Simulation summary

| formula | space group | functional | remark | result |
|---|---|---|---|---|
| BaPt2As | I-42d | PET-OMat-S (machine-learned potential) | - | volume of the unit cell (Z = 4) 457.4 Å³ |
| tantalum niobium sulfide (TaNbS) | P4/nmm | r²SCAN | - | volume of the unit cell (6 atoms) 103.8 Å³ |
| ordered GeS0.5Te0.5 | P4/mmm | PBE | - | volume of the unit cell 95.89 Å³; number of atoms in the cell 4; volume per atom 23.97 Å³ |
| InGaTe2I2 | P1 | PET-OMat-S+D3(BJ) (machine-learned potential) | - | volume of the unit cell 217.9 Å³; number of formula units Z 1 |
| Ag2BeGeTe4 | I-4 | HSE06+D3 | - | volume of the unit cell 434.1 Å³; number of atoms in the cell 16 |
| ordered Si0.5Ge0.5O2 | P2_1 | SevenNet-l3i5+D3(BJ) (machine-learned potential) | - | volume of the unit cell (12 atoms) 182.5 Å³; volume per atom 15.21 Å³ |
| ZrNbN2 | Pmma | PBEsol | - | volume of the unit cell 88.64 Å³; number of formula units Z 2 |
| MnCu4Sn intermetallic | R3m | PBEsol | - | volume of the unit cell (hexagonal axes) 242.6 Å³; number of atoms in the cell 18 |
| Sr2SnAgN | P4/mmm | HSE06 | - | volume of the unit cell (Z = 1) 124.1 Å³ |
| La2CuAu intermetallic | Amm2 | BEEF-vdW | - | volume of the unit cell (Z = 2) 219.5 Å³ |
| cadmium tin telluride (CdSn3Te4) | P4/mmm | PBEsol | - | volume of the unit cell 240.0 Å³; number of atoms in the cell 8; volume per atom 30.00 Å³ |
| aluminum vanadium selenide (AlV2Se4) | P2_1/m | r2SCAN+rVV10 | - | volume of the unit cell 593.6 Å³; number of atoms in the cell 28 |
| sodium lithium iron oxide (NaLi2Fe3O6) | C2/m | PBEsol | doubtful | volume of the unit cell (Z = 2) 212.6 Å³ |
| D022 titanium trialuminide | I4/mmm | r²SCAN | - | volume of the unit cell (Z = 2) 125.2 Å³ |
| platinum aluminum indium silicide (Pt6Al5In3Si) | R3 | AM05 | - | volume of the unit cell (hexagonal axes) 770.6 Å³; number of formula units Z 3; volume per atom 17.13 Å³ |
| lanthanum ruthenium phosphide (LaRu4P12) | Im-3 | BLYP | - | volume of the unit cell (Z = 2) 564.7 Å³ |